Simulation summary

Calculations on Sc2Ni3Ga (space group P63/mmc) with r2SCAN yield a 11 component of the elastic stiffness tensor in Voigt notation of 259 GPa, a 12 component of the elastic stiffness tensor in Voigt notation of 71.0 GPa, a 13 component of the elastic stiffness tensor in Voigt notation of 88.4 GPa, a 33 component of the elastic stiffness tensor in Voigt notation of 261 GPa and a 44 component of the elastic stiffness tensor in Voigt notation of 43.7 GPa.

With r2SCAN, we obtain for CeRuSn (space group C2/m) a 46 component of the elastic stiffness tensor in Voigt notation of -2.2 GPa.

Calculations on monoclinic RbHC4O4Cl6 (space group C2/c, monoclinic) with r²SCAN+rVV10 yield a 11 component of the elastic stiffness tensor in Voigt notation of 19.4 GPa, a 12 component of the elastic stiffness tensor in Voigt notation of 12.6 GPa, a 13 component of the elastic stiffness tensor in Voigt notation of 9.0 GPa, a 22 component of the elastic stiffness tensor in Voigt notation of 21.8 GPa, a 23 component of the elastic stiffness tensor in Voigt notation of 10.4 GPa and a 33 component of the elastic stiffness tensor in Voigt notation of 25.6 GPa.

Calculations on monoclinic Y3Au4Ga2 (space group C2/m, monoclinic) with r2SCAN yield a 44 component of the elastic stiffness tensor in Voigt notation of 44.7 GPa, a 55 component of the elastic stiffness tensor in Voigt notation of 47.6 GPa, a 66 component of the elastic stiffness tensor in Voigt notation of 41.4 GPa, a 15 component of the elastic stiffness tensor in Voigt notation of -16.9 GPa, a 25 component of the elastic stiffness tensor in Voigt notation of -20.2 GPa and a 35 component of the elastic stiffness tensor in Voigt notation of -18.8 GPa.

With r2SCAN, we obtain for cubic Zr4Ru7As6 (space group Im-3m, cubic) a 11 component of the elastic stiffness tensor in Voigt notation of 324 GPa, a 12 component of the elastic stiffness tensor in Voigt notation of 145 GPa and a 44 component of the elastic stiffness tensor in Voigt notation of 98.2 GPa.

With r²SCAN+rVV10, we obtain for Ba2GeAsN (space group P21/m) a 44 component of the elastic stiffness tensor in Voigt notation of 24.1 GPa, a 55 component of the elastic stiffness tensor in Voigt notation of 33.2 GPa, a 66 component of the elastic stiffness tensor in Voigt notation of 19.4 GPa, a 15 component of the elastic stiffness tensor in Voigt notation of -11.0 GPa, a 25 component of the elastic stiffness tensor in Voigt notation of 6.1 GPa and a 35 component of the elastic stiffness tensor in Voigt notation of -12.2 GPa.

With r2SCAN, we obtain for cubic Cs2KRhF6 (space group Fm-3m, cubic) a 11 component of the elastic stiffness tensor in Voigt notation of 84.1 GPa, a 12 component of the elastic stiffness tensor in Voigt notation of 19.1 GPa and a 44 component of the elastic stiffness tensor in Voigt notation of 13.8 GPa.

With r2SCAN, we obtain for monoclinic silicon(IV) oxide (space group Cc, monoclinic) a 44 component of the elastic stiffness tensor in Voigt notation of 27.2 GPa, a 55 component of the elastic stiffness tensor in Voigt notation of 34.2 GPa, a 66 component of the elastic stiffness tensor in Voigt notation of 15.7 GPa, a 15 component of the elastic stiffness tensor in Voigt notation of -1.5 GPa, a 25 component of the elastic stiffness tensor in Voigt notation of -22.6 GPa and a 35 component of the elastic stiffness tensor in Voigt notation of -2.9 GPa.

Calculations on FeCo2Zn (space group P4/mmm) with r2SCAN yield a 11 component of the elastic stiffness tensor in Voigt notation of 258 GPa, a 12 component of the elastic stiffness tensor in Voigt notation of 143 GPa, a 13 component of the elastic stiffness tensor in Voigt notation of 135 GPa, a 33 component of the elastic stiffness tensor in Voigt notation of 247 GPa, a 44 component of the elastic stiffness tensor in Voigt notation of 135 GPa and a 66 component of the elastic stiffness tensor in Voigt notation of 145 GPa.

Calculations on monoclinic V3Sb2 (space group C2/m, monoclinic) with r2SCAN yield a 11 component of the elastic stiffness tensor in Voigt notation of 168 GPa, a 12 component of the elastic stiffness tensor in Voigt notation of 24.2 GPa, a 13 component of the elastic stiffness tensor in Voigt notation of 30.0 GPa, a 22 component of the elastic stiffness tensor in Voigt notation of 82.6 GPa, a 23 component of the elastic stiffness tensor in Voigt notation of 34.1 GPa and a 33 component of the elastic stiffness tensor in Voigt notation of 148 GPa.

With r2SCAN, we obtain for orthorhombic BaH2TeO2F4 (space group Pmn2_1, orthorhombic) a 11 component of the elastic stiffness tensor in Voigt notation of 71.7 GPa, a 12 component of the elastic stiffness tensor in Voigt notation of 16.9 GPa, a 13 component of the elastic stiffness tensor in Voigt notation of 20.1 GPa, a 22 component of the elastic stiffness tensor in Voigt notation of 76.4 GPa, a 23 component of the elastic stiffness tensor in Voigt notation of 28.4 GPa and a 33 component of the elastic stiffness tensor in Voigt notation of 68.0 GPa.

Calculations on monoclinic SiSeS (space group C2/m, monoclinic) with r²SCAN+rVV10 yield a 44 component of the elastic stiffness tensor in Voigt notation of 4.5 GPa, a 55 component of the elastic stiffness tensor in Voigt notation of 5.0 GPa, a 66 component of the elastic stiffness tensor in Voigt notation of 2.5 GPa, a 15 component of the elastic stiffness tensor in Voigt notation of -4.5 GPa, a 25 component of the elastic stiffness tensor in Voigt notation of 4.0 GPa and a 35 component of the elastic stiffness tensor in Voigt notation of 5.1 GPa.

Calculations on C15H14Cl2CuN6O2 (space group P-1) with r²SCAN+rVV10 yield a 11 component of the elastic stiffness tensor in Voigt notation of 28.6 GPa, a 12 component of the elastic stiffness tensor in Voigt notation of 11.7 GPa, a 13 component of the elastic stiffness tensor in Voigt notation of 16.1 GPa, a 22 component of the elastic stiffness tensor in Voigt notation of 18.7 GPa, a 23 component of the elastic stiffness tensor in Voigt notation of 12.2 GPa and a 33 component of the elastic stiffness tensor in Voigt notation of 26.1 GPa.

With r2SCAN, we obtain for rhombohedral indium triphosphide (space group R-3m, rhombohedral) a 11 component of the elastic stiffness tensor in Voigt notation of 139 GPa, a 12 component of the elastic stiffness tensor in Voigt notation of 50.2 GPa, a 13 component of the elastic stiffness tensor in Voigt notation of 30.0 GPa, a 33 component of the elastic stiffness tensor in Voigt notation of 70.9 GPa, a 44 component of the elastic stiffness tensor in Voigt notation of 15.5 GPa and a 14 component of the elastic stiffness tensor in Voigt notation of 2.2 GPa.

With r²SCAN+U, we obtain for monoclinic Zn3Fe3(AsO4)4 (space group P2_1/c, monoclinic) a 11 component of the elastic stiffness tensor in Voigt notation of 92.2 GPa, a 12 component of the elastic stiffness tensor in Voigt notation of 24.3 GPa, a 13 component of the elastic stiffness tensor in Voigt notation of 56.5 GPa, a 22 component of the elastic stiffness tensor in Voigt notation of 103 GPa, a 23 component of the elastic stiffness tensor in Voigt notation of 58.2 GPa and a 33 component of the elastic stiffness tensor in Voigt notation of 153 GPa.

With r²SCAN+rVV10, we obtain for ulexite (NaCaB5O6(OH)6·5H2O) a 45 component of the elastic stiffness tensor in Voigt notation of 4.2 GPa, a 46 component of the elastic stiffness tensor in Voigt notation of 1.7 GPa and a 56 component of the elastic stiffness tensor in Voigt notation of -0.4 GPa.

Calculations on YMn3Si2 (space group C2/m) with r2SCAN yield a 46 component of the elastic stiffness tensor in Voigt notation of 6.7 GPa.

With r2SCAN, we obtain for Cu2NiSnS4 (space group P1) a 11 component of the elastic stiffness tensor in Voigt notation of 95.3 GPa, a 12 component of the elastic stiffness tensor in Voigt notation of 63.6 GPa, a 13 component of the elastic stiffness tensor in Voigt notation of 64.1 GPa, a 22 component of the elastic stiffness tensor in Voigt notation of 99.7 GPa, a 23 component of the elastic stiffness tensor in Voigt notation of 65.4 GPa and a 33 component of the elastic stiffness tensor in Voigt notation of 103 GPa.

With r2SCAN, we obtain for monoclinic Ag5Al3 (space group C2/m, monoclinic) a 11 component of the elastic stiffness tensor in Voigt notation of 126 GPa, a 12 component of the elastic stiffness tensor in Voigt notation of 92.8 GPa, a 13 component of the elastic stiffness tensor in Voigt notation of 92.7 GPa, a 22 component of the elastic stiffness tensor in Voigt notation of 165 GPa, a 23 component of the elastic stiffness tensor in Voigt notation of 63.3 GPa and a 33 component of the elastic stiffness tensor in Voigt notation of 167 GPa.

With r²SCAN+rVV10, we obtain for tetragonal Cd4BeSe5 (space group I-4, tetragonal) a 16 component of the elastic stiffness tensor in Voigt notation of 7.7 GPa.

Calculations on LiSrSbS3 (space group P21/c) with r2SCAN yield a 46 component of the elastic stiffness tensor in Voigt notation of -1.4 GPa.

With r²SCAN+rVV10, we obtain for monoclinic BaAu2BiSb (space group P2_1/m, monoclinic) a 44 component of the elastic stiffness tensor in Voigt notation of 28.9 GPa, a 55 component of the elastic stiffness tensor in Voigt notation of 28.0 GPa, a 66 component of the elastic stiffness tensor in Voigt notation of 28.2 GPa, a 15 component of the elastic stiffness tensor in Voigt notation of 1.1 GPa, a 25 component of the elastic stiffness tensor in Voigt notation of -3.6 GPa and a 35 component of the elastic stiffness tensor in Voigt notation of 4.1 GPa.

Calculations on Sn3Sb8 (space group R-3m) with r²SCAN+rVV10 yield a 11 component of the elastic stiffness tensor in Voigt notation of 90.9 GPa, a 12 component of the elastic stiffness tensor in Voigt notation of 18.5 GPa, a 13 component of the elastic stiffness tensor in Voigt notation of 28.9 GPa, a 33 component of the elastic stiffness tensor in Voigt notation of 50.6 GPa, a 44 component of the elastic stiffness tensor in Voigt notation of 38.4 GPa and a 14 component of the elastic stiffness tensor in Voigt notation of -20.8 GPa.

Calculations on tetragonal La2YMg3 (space group P4/mmm, tetragonal) with r2SCAN yield a 11 component of the elastic stiffness tensor in Voigt notation of 47.1 GPa, a 12 component of the elastic stiffness tensor in Voigt notation of 31.7 GPa, a 13 component of the elastic stiffness tensor in Voigt notation of 31.0 GPa, a 33 component of the elastic stiffness tensor in Voigt notation of 48.1 GPa, a 44 component of the elastic stiffness tensor in Voigt notation of 37.3 GPa and a 66 component of the elastic stiffness tensor in Voigt notation of 40.2 GPa.

With r2SCAN, we obtain for Y2Pt (space group Pnma) a 11 component of the elastic stiffness tensor in Voigt notation of 104 GPa, a 12 component of the elastic stiffness tensor in Voigt notation of 52.4 GPa, a 13 component of the elastic stiffness tensor in Voigt notation of 56.0 GPa, a 22 component of the elastic stiffness tensor in Voigt notation of 113 GPa, a 23 component of the elastic stiffness tensor in Voigt notation of 59.7 GPa and a 33 component of the elastic stiffness tensor in Voigt notation of 113 GPa.

Calculations on CrB-type HfAl with r2SCAN yield a 44 component of the elastic stiffness tensor in Voigt notation of 72.7 GPa, a 55 component of the elastic stiffness tensor in Voigt notation of 137 GPa and a 66 component of the elastic stiffness tensor in Voigt notation of 76.4 GPa.

Calculations on triclinic ordered In0.25Ga1.75O3 (space group P-1, triclinic) with r2SCAN yield a 11 component of the elastic stiffness tensor in Voigt notation of 268 GPa, a 12 component of the elastic stiffness tensor in Voigt notation of 108 GPa, a 13 component of the elastic stiffness tensor in Voigt notation of 141 GPa, a 22 component of the elastic stiffness tensor in Voigt notation of 278 GPa, a 23 component of the elastic stiffness tensor in Voigt notation of 140 GPa and a 33 component of the elastic stiffness tensor in Voigt notation of 255 GPa.

With r2SCAN, we obtain for tetragonal Sr2MgIr4Sn3 (space group P-4m2, tetragonal) a 11 component of the elastic stiffness tensor in Voigt notation of 159 GPa, a 12 component of the elastic stiffness tensor in Voigt notation of 66.1 GPa, a 13 component of the elastic stiffness tensor in Voigt notation of 96.1 GPa, a 33 component of the elastic stiffness tensor in Voigt notation of 164 GPa, a 44 component of the elastic stiffness tensor in Voigt notation of 36.4 GPa and a 66 component of the elastic stiffness tensor in Voigt notation of 46.2 GPa.

With r2SCAN, we obtain for BaSi (space group Cmcm) a 44 component of the elastic stiffness tensor in Voigt notation of 9.5 GPa, a 55 component of the elastic stiffness tensor in Voigt notation of 44.4 GPa and a 66 component of the elastic stiffness tensor in Voigt notation of 18.9 GPa.

Calculations on monoclinic Ba2GaAl2 (space group C2/m, monoclinic) with r2SCAN yield a 11 component of the elastic stiffness tensor in Voigt notation of 54.6 GPa, a 12 component of the elastic stiffness tensor in Voigt notation of 16.7 GPa, a 13 component of the elastic stiffness tensor in Voigt notation of 19.2 GPa, a 22 component of the elastic stiffness tensor in Voigt notation of 60.4 GPa, a 23 component of the elastic stiffness tensor in Voigt notation of 14.1 GPa and a 33 component of the elastic stiffness tensor in Voigt notation of 62.0 GPa.

Calculations on triclinic AgCu2RuF8 (space group P-1, triclinic) with r2SCAN yield a 24 component of the elastic stiffness tensor in Voigt notation of -8.2 GPa, a 25 component of the elastic stiffness tensor in Voigt notation of 3.9 GPa, a 26 component of the elastic stiffness tensor in Voigt notation of -12.6 GPa, a 34 component of the elastic stiffness tensor in Voigt notation of 0.9 GPa, a 35 component of the elastic stiffness tensor in Voigt notation of 4.8 GPa and a 36 component of the elastic stiffness tensor in Voigt notation of -18.2 GPa.

With r2SCAN, we obtain for cubic Gd3GaO (space group Pm-3m, cubic) a 11 component of the elastic stiffness tensor in Voigt notation of 165 GPa, a 12 component of the elastic stiffness tensor in Voigt notation of 46.0 GPa and a 44 component of the elastic stiffness tensor in Voigt notation of 42.4 GPa.